First-principles data

With DFT-HSE06, we obtain for F-43m ZnSe(110) on Fd-3m Ge(110), fit 2 (remark: this method missed its lab check) a valence offset (film less substrate) of -1.58 eV and a conduction offset (film less substrate) of 0.05 eV. Experimentally, the interface of Ge with ZnSe has a valence band offset of 1.52 eV (in size) and a conduction band offset of 0.51 eV (ZnSe's edge is the higher, average of several measurements, amorphous and crystalline Ge, photoemission).
With r2SCAN+rVV10 with HSE06 band edges, we obtain for F-43m CdTe(110) on Pn-3m SiC2N4(110) a valence offset (film less substrate) of 1.70 eV and a conduction offset (film less substrate) of -2.57 eV.
With r2SCAN+rVV10 with HSE06 band edges, we obtain for the Xe (110)/Cu$_2$O (110) interface a valence offset (film less substrate) of -4.28 eV and a conduction offset (film less substrate) of 0.737 eV.
With r2SCAN+rVV10 with HSE06 band edges, we obtain for the PbS (110)/ferroelectric orthorhombic HfO$_2$ (110) interface a valence offset (film less substrate) of 2.90 eV.
With r2SCAN+rVV10 with HSE06 band edges, we obtain for the AgCuS (010)/perovskite CaSnO$_3$ (010) interface a valence offset (film less substrate) of 2.52 eV and a conduction offset (film less substrate) of -0.56 eV.
Calculations on the CaMg$_2$As$_2$ (10-11)/KNO$_3$ (11-20) interface with r2SCAN+rVV10 with HSE06 band edges yield a valence offset (film less substrate) of 4.46 eV and a conduction offset (film less substrate) of 1.25 eV.
Calculations on I41/a BaWO4(101) on I41/amd TiO2(101) with r2SCAN+rVV10 with HSE06 band edges yield a valence offset (film less substrate) of -0.74 eV and a conduction offset (film less substrate) of 1.88 eV.
Calculations on the LaSeF (10-10)/BaHCl (101) interface with r2SCAN+rVV10 with HSE06 band edges yield a valence offset (film less substrate) of 0.843 eV and a conduction offset (film less substrate) of -1.14 eV.
With r2SCAN+rVV10 with HSE06 band edges, we obtain for P-43n Ag3PO4(110) on Ia-3d Y3Al5O12(110) a valence offset (film less substrate) of 0.84 eV and a conduction offset (film less substrate) of -3.63 eV.
Calculations on the Mg$_2$Sn (111)/CsBr (110) interface with r2SCAN+rVV10 with HSE06 band edges yield a valence offset (film less substrate) of 4.09 eV and a conduction offset (film less substrate) of -1.44 eV.
With r2SCAN+rVV10 with HSE06 band edges, we obtain for the Sr$_3$P$_4$ (110)/PtP$_2$ (100) interface a valence offset (film less substrate) of 0.00193 eV and a conduction offset (film less substrate) of -0.255 eV.
With r2SCAN+rVV10 with HSE06 band edges, we obtain for the Si (110)/MgF$_2$ (110) interface a valence offset (film less substrate) of 6.45 eV and a conduction offset (film less substrate) of -2.07 eV.
With r2SCAN+rVV10 with HSE06 band edges, we obtain for the SrO$_2$ (001)/Ba$_2$PbO$_4$ (001) interface a valence offset (film less substrate) of -0.48 eV and a conduction offset (film less substrate) of 1.81 eV.
Calculations on the Sr$_3$V$_2$O$_8$ (01-12)/CaCN$_2$ (01-12) interface with r2SCAN+rVV10 with HSE06 band edges yield a valence offset (film less substrate) of -1.87 eV and a conduction offset (film less substrate) of -1.49 eV.
Calculations on the HfS$_2$ (0001)/Y$_3$TaO$_7$ (110) interface with r2SCAN+rVV10 with HSE06 band edges yield a valence offset (film less substrate) of 1.53 eV and a conduction offset (film less substrate) of -1.69 eV.
Calculations on the InVO$_4$ (010)/WSe$_2$ (0001) interface with r2SCAN+rVV10 with HSE06 band edges yield a valence offset (film less substrate) of -4.19 eV and a conduction offset (film less substrate) of -0.956 eV.